RbVOF3 (space group P4mm) / r2SCAN+rVV10 / density ρ 3.69 g/cm3 / formation energy ΔEcp relative to the most competing phases 60 meV per atom / cohesive energy 4.95 eV atom⁻¹
HgBeCl4 (mercury beryllium chloride) (space group P4_2/m) / r2SCAN+rVV10 / density ρ 3.67 g/cm3 / formation energy ΔEcp relative to the most competing phases 92 meV per atom / cohesive energy 2.83 eV atom⁻¹